At the r²SCAN level, Ru2NbGe (I4/mmm) shows an electrons per atom (filled shells, Ru 4d) of 7.4, a band centre from the Fermi level (filled shells, Ru 4d) of -2.92 eV, an electrons per atom (filled shells, Nb 4d) of 4.0, a band centre from the Fermi level (filled shells, Nb 4d) of -3.65 eV, an electrons per atom (filled shells, Ge 4s) of 1.3 and a band centre from the Fermi level (filled shells, Ge 4s) of -10.17 eV. According to r2SCAN+rVV10, AgIn₅Se₈ (#111) has an electrons per atom (filled shells, Ag 4d) of 9.8, a band centre from the valence band top (filled shells, Ag 4d) of -2.95 eV, an electrons per atom (filled shells, In 5s) of 1.0, a band centre from the valence band top (filled shells, In 5s) of -6.30 eV, an electrons per atom (filled shells, In 5p) of 1.6 and an electrons per atom (filled shells, Se 4p) of 4.5. At the r2SCAN+rVV10 level, Tl₂ZnSiTe₄ (#121) shows an electrons per atom (filled shells, Te 5s) of 1.8, a band centre from the valence band top (filled shells, Te 5s) of -10.73 eV, an electrons per atom (filled shells, Te 5p) of 4.4 and a band centre from the valence band top (filled shells, Te 5p) of -2.18 eV. At the r²SCAN level, TmPdIn (#189) shows an electrons per atom (filled shells, In 5p) of 2.3 and a band centre from the Fermi level (filled shells, In 5p) of -2.50 eV. At the r2SCAN+rVV10 level, Sr₂Pt₄SnBi₃ (#115) shows an electrons per atom (filled shells, Bi 6s) of 1.8, a band centre from the Fermi level (filled shells, Bi 6s) of -11.52 eV, an electrons per atom (filled shells, Bi 6p) of 3.5 and a band centre from the Fermi level (filled shells, Bi 6p) of -3.73 eV. At the r²SCAN level, YBi₃O₆ (#148) shows an electrons per atom (filled shells, O 2p) of 5.0 and a band centre from the valence band top (filled shells, O 2p) of -2.34 eV. At the r2SCAN+rVV10 level, Rb₂NaGaI₄ (#10) shows an electrons per atom (filled shells, Rb 4p) of 6.0, a band centre from the valence band top (filled shells, Rb 4p) of -10.37 eV, an electrons per atom (filled shells, Ga 4s) of 2.0, a band centre from the valence band top (filled shells, Ga 4s) of -3.10 eV, an electrons per atom (filled shells, Ga 4p) of 1.0 and an electrons per atom (filled shells, I 5p) of 5.6. At the r2SCAN+U level, BaCoF₅ (#19) shows an electrons per atom (filled shells, Ba 5p) of 6.0, a band centre from the valence band top (filled shells, Ba 5p) of -8.95 eV, an electrons per atom (filled shells, Co 3d) of 6.6, a band centre from the valence band top (filled shells, Co 3d) of -4.23 eV, an electrons per atom (filled shells, F 2p) of 5.7 and a band centre from the valence band top (filled shells, F 2p) of -2.02 eV. According to r²SCAN, Sr₁₆Cu₈O₁₆(BO₃)(CO₃)₇ (#1) has an electrons per atom (filled shells, Cu 3d) of 9.2, a band centre from the Fermi level (filled shells, Cu 3d) of -2.54 eV, an electrons per atom (filled shells, B 2p) of 1.0, a band centre from the Fermi level (filled shells, B 2p) of -4.70 eV, an electrons per atom (filled shells, C 2p) of 1.4 and a band centre from the Fermi level (filled shells, C 2p) of -7.56 eV. According to r²SCAN, Sc₄Zn₂In₅ (#10) has an electrons per atom (filled shells, In 5p) of 2.4 and a band centre from the Fermi level (filled shells, In 5p) of -2.72 eV. According to r2SCAN+U, CeMn(PO4)2 (P-3m1) has an electrons per atom (filled shells, P 3p) of 1.0, a band centre from the valence band top (filled shells, P 3p) of -5.98 eV, an electrons per atom (filled shells, O 2p) of 5.0 and a band centre from the valence band top (filled shells, O 2p) of -3.74 eV. At the r²SCAN level, Ba3CaPt (Pm-3m) shows an electrons per atom (filled shells, Ba 5p) of 6.0, a band centre from the Fermi level (filled shells, Ba 5p) of -14.27 eV, an electrons per atom (filled shells, Pt 5d) of 9.5 and a band centre from the Fermi level (filled shells, Pt 5d) of -3.01 eV. According to r²SCAN, AgBi₃O₄Cl₂ (#38) has an electrons per atom (filled shells, O 2p) of 5.0, a band centre from the valence band top (filled shells, O 2p) of -2.86 eV, an electrons per atom (filled shells, Cl 3p) of 5.6 and a band centre from the valence band top (filled shells, Cl 3p) of -2.23 eV. According to r²SCAN, Zr5SnSb3 (P63/mcm) has an electrons per atom (filled shells, Sb 5s) of 1.5, a band centre from the Fermi level (filled shells, Sb 5s) of -10.49 eV, an electrons per atom (filled shells, Sb 5p) of 3.5 and a band centre from the Fermi level (filled shells, Sb 5p) of -3.93 eV. At the r²SCAN level, Pb₂SnF₈ (#12) shows an electrons per atom (filled shells, Sn 5p) of 0.7, a band centre from the valence band top (filled shells, Sn 5p) of -4.35 eV, an electrons per atom (filled shells, F 2p) of 5.6 and a band centre from the valence band top (filled shells, F 2p) of -2.73 eV. At the r2SCAN+rVV10 level, NiPdNbTe₃ (#11) shows an electrons per atom (filled shells, Te 5s) of 1.8, a band centre from the Fermi level (filled shells, Te 5s) of -11.48 eV, an electrons per atom (filled shells, Te 5p) of 4.2 and a band centre from the Fermi level (filled shells, Te 5p) of -3.23 eV. According to r²SCAN, MnFe₂Ni₉ (#123) has an electrons per atom (filled shells, Mn 3d) of 5.7, a band centre from the Fermi level (filled shells, Mn 3d) of -2.69 eV, an electrons per atom (filled shells, Fe 3d) of 6.6, a band centre from the Fermi level (filled shells, Fe 3d) of -3.76 eV, an electrons per atom (filled shells, Ni 3d) of 8.8 and a band centre from the Fermi level (filled shells, Ni 3d) of -2.41 eV. According to r2SCAN+U, KPuBr₅ (#15) has an electrons per atom (filled shells, K 3p) of 6.0, a band centre from the valence band top (filled shells, K 3p) of -12.21 eV, an electrons per atom (filled shells, Pu 6d) of 2.3, an electrons per atom (filled shells, Pu 5f) of 4.9, a band centre from the valence band top (filled shells, Pu 5f) of -1.87 eV and an electrons per atom (filled shells, Br 4p) of 5.3. According to r²SCAN, samarium stannate (Sm₂Sn₂O₇) (#227) has an electrons per atom (filled shells, O 2p) of 5.0 and a band centre from the valence band top (filled shells, O 2p) of -1.93 eV. According to r2SCAN+rVV10, C16H13N3O2 (P-1) has an electrons per atom (filled shells, N 2p) of 2.9 and a band centre from the valence band top (filled shells, N 2p) of -4.65 eV. According to r²SCAN, Ti2Ge3Si (C2221) has an electrons per atom (filled shells, Si 3p) of 2.7 and a band centre from the Fermi level (filled shells, Si 3p) of -3.78 eV. At the r2SCAN+rVV10 level, C₇H₅Cl₂NO (#2) shows an electrons per atom (filled shells, C 2p) of 2.7, a band centre from the valence band top (filled shells, C 2p) of -5.02 eV, an electrons per atom (filled shells, H 1s) of 0.6, a band centre from the valence band top (filled shells, H 1s) of -6.14 eV, an electrons per atom (filled shells, O 2p) of 4.5 and a band centre from the valence band top (filled shells, O 2p) of -4.51 eV. At the r2SCAN+rVV10 level, NbOTe₄Cl₄ (#2) shows an electrons per atom (filled shells, Te 5p) of 3.7, a band centre from the valence band top (filled shells, Te 5p) of -2.49 eV, an electrons per atom (filled shells, Cl 3p) of 5.4 and a band centre from the valence band top (filled shells, Cl 3p) of -2.93 eV. According to r²SCAN, IrPdIn₂ (#225) has an electrons per atom (filled shells, In 5p) of 2.0 and a band centre from the Fermi level (filled shells, In 5p) of -4.39 eV. According to r2SCAN+rVV10, C₄H₇K₃O₁₂P₂ (#2) has an electrons per atom (filled shells, K 3p) of 6.0, a band centre from the valence band top (filled shells, K 3p) of -10.73 eV, an electrons per atom (filled shells, H 1s) of 0.5, a band centre from the valence band top (filled shells, H 1s) of -5.32 eV, an electrons per atom (filled shells, C 2p) of 2.2 and a band centre from the valence band top (filled shells, C 2p) of -5.17 eV. At the r2SCAN+rVV10 level, CaPaBr₆ (#12) shows an electrons per atom (filled shells, Pa 6d) of 2.2, an electrons per atom (filled shells, Pa 5f) of 1.8, a band centre from the valence band top (filled shells, Pa 5f) of -1.29 eV, an electrons per atom (filled shells, Br 4p) of 5.4 and a band centre from the valence band top (filled shells, Br 4p) of -3.35 eV. At the r²SCAN level, Sc₂Zr₄In₃ (#12) shows an electrons per atom (filled shells, Sc 3d) of 1.8, a band centre from the Fermi level (filled shells, Sc 3d) of -1.24 eV, an electrons per atom (filled shells, Zr 4d) of 3.1, a band centre from the Fermi level (filled shells, Zr 4d) of -1.33 eV, an electrons per atom (filled shells, In 5s) of 1.1 and a band centre from the Fermi level (filled shells, In 5s) of -5.93 eV. According to r2SCAN+rVV10, RbLaTe₄ (#125) has an electrons per atom (filled shells, Rb 4p) of 6.0, a band centre from the valence band top (filled shells, Rb 4p) of -11.53 eV, an electrons per atom (filled shells, La 5d) of 1.9, an electrons per atom (filled shells, La 4f) of 0.2, a band centre from the valence band top (filled shells, La 4f) of -1.60 eV and an electrons per atom (filled shells, Te 5s) of 1.8. At the r²SCAN level, ScCu₂Zn₉ (#191) shows an electrons per atom (filled shells, Sc 3d) of 2.3, a band centre from the Fermi level (filled shells, Sc 3d) of -1.70 eV, an electrons per atom (filled shells, Cu 3d) of 9.8, a band centre from the Fermi level (filled shells, Cu 3d) of -3.55 eV, an electrons per atom (filled shells, Zn 3d) of 10 and a band centre from the Fermi level (filled shells, Zn 3d) of -7.75 eV. At the r²SCAN level, Sr₂CuAu₄Ge₃ (#115) shows an electrons per atom (filled shells, Ge 4p) of 3.4 and a band centre from the Fermi level (filled shells, Ge 4p) of -3.18 eV. According to r²SCAN, Y2AgAu4Al3 (P-4m2) has an electrons per atom (filled shells, Y 4d) of 2.0, a band centre from the Fermi level (filled shells, Y 4d) of -2.37 eV, an electrons per atom (filled shells, Ag 4d) of 9.8, a band centre from the Fermi level (filled shells, Ag 4d) of -4.93 eV, an electrons per atom (filled shells, Au 5d) of 9.6 and a band centre from the Fermi level (filled shells, Au 5d) of -5.43 eV. According to r²SCAN, α-strontium germanate has an electrons per atom (filled shells, Ge 4s) of 0.6, a band centre from the valence band top (filled shells, Ge 4s) of -6.56 eV, an electrons per atom (filled shells, Ge 4p) of 1.0, a band centre from the valence band top (filled shells, Ge 4p) of -3.38 eV, an electrons per atom (filled shells, O 2p) of 5.1 and a band centre from the valence band top (filled shells, O 2p) of -1.62 eV.